ZrNbAl (I4/mmm) was studied in r2SCAN+SOC, where its unit cell volume (Z = 4) equals 233.4 Å³ and its volume per atom equals 19.45 Å³.
Within r²SCAN, LuPb3SeZr4 (P-31m) is found to have a unit-cell volume of 412.6 Å³, a number of atoms in the cell of 18 and a volume per atom of 22.92 Å³.
Within MACE-MPA-0 (machine-learned potential), Cu4In7Sn (P-43m) is found to have a conventional cell volume of 264.8 Å³ and a number of atoms in the cell of 12.
Within GGA-PBEsol, AuInO2 (P6_3/mmc) is found to have a unit-cell volume of 117.1 Å³, a number of formula units Z of 2 and a volume per atom of 14.63 Å³.
Within r2SCAN+rVV10, BeCN2 (Cmc2_1) is found to have a unit-cell volume (Z = 4) of 119.8 Å³.
Within GGA-PBE, AgCs (F-43m) is found to have a unit cell volume of 637.0 Å³ and a number of formula units Z of 4.
Within r2SCAN+rVV10, skippenite (Bi2Se2Te) is found to have a unit cell volume (hexagonal axes, Z = 3) of 464.1 Å³.
AlMg4Zn (I422) was studied in PET-OMAD-S (machine-learned potential), where its unit cell volume equals 242.4 Å³ and its number of atoms in the cell equals 12.